{"formula": "C12H13BrO2", "sg": "C2", "xc": "r2SCAN+rVV10", "conventional cell volume [Å³]": 1062, "number of formula units Z": 4, "volume per atom [Å³]": 9.480}
{"formula": "cubic ZrPtAuZn", "sg": "F-43m", "xc": "DFT (r2SCAN)", "conventional cell volume [Å³]": 274.9, "number of atoms in the cell": 16, "volume per atom [Å³]": 17.18}
{"formula": "trigonal CoNi2Fe3", "sg": "P3m1", "xc": "DFT-PBEsol", "conventional cell volume (6 atoms) [Å³]": 65.23, "volume per atom [Å³]": 10.87}
{"formula": "orthorhombic KCo2Te2", "sg": "Cmmm", "xc": "DFT (r2SCAN)", "conventional cell volume [Å³]": 505.6, "number of atoms in the cell": 20}
{"formula": "monoclinic Sr2BiNbO6", "sg": "C2/m", "xc": "MACE-MPA-0 (machine-learned potential)", "conventional cell volume (20 atoms) [Å³]": 307.2}
{"formula": "Co3GeSi4", "sg": "R3", "xc": "DFT (LDA)", "conventional cell volume (hexagonal axes, Z = 3) [Å³]": 281.2, "volume per atom [Å³]": 11.72}
{"formula": "CaFeO2", "sg": "P4/mmm", "xc": "DFT-PBEsol", "conventional cell volume [Å³]": 45.29, "number of formula units Z": 1}
{"formula": "tetragonal Y2SbO2", "sg": "I4/mmm", "xc": "DFT-PBEsol", "conventional cell volume (Z = 2) [Å³]": 190.5, "volume per atom [Å³]": 19.05}
{"formula": "tetragonal Rh5Cd2In37", "sg": "P422", "xc": "DFT (r2SCAN)", "conventional cell volume (Z = 1) [Å³]": 1087}
{"formula": "cubic YHg", "sg": "Pm-3m", "xc": "revTPSS", "conventional cell volume [Å³]": 50.04, "number of atoms in the cell": 2}
{"formula": "GaIrO4", "sg": "Cmmm", "xc": "DFT (r2SCAN)", "conventional cell volume (Z = 2) [Å³]": 124.6, "volume per atom [Å³]": 10.38}
{"formula": "hexagonal Al2TeSe", "sg": "P-6m2", "xc": "PET-MAD-S 1.6+D3(BJ) (machine-learned potential)", "conventional cell volume [Å³]": 223.4, "number of atoms in the cell": 8, "volume per atom [Å³]": 27.93}
{"formula": "trigonal YAlN2", "sg": "P3m1", "xc": "LAK", "conventional cell volume [Å³]": 58.08, "number of atoms in the cell": 4}
{"formula": "hexagonal Hf6VSiC4", "sg": "P-6m2", "xc": "DFT (r2SCAN)", "conventional cell volume [Å³]": 176.7, "number of formula units Z": 1, "volume per atom [Å³]": 14.73}
{"formula": "RuPd5", "sg": "C2/m", "xc": "DFT-PBEsol", "conventional cell volume (12 atoms) [Å³]": 172.1}
{"formula": "orthorhombic IrNi6Cu", "sg": "Fmmm", "xc": "DFT-PBEsol", "conventional cell volume (Z = 4) [Å³]": 352.6, "volume per atom [Å³]": 11.02}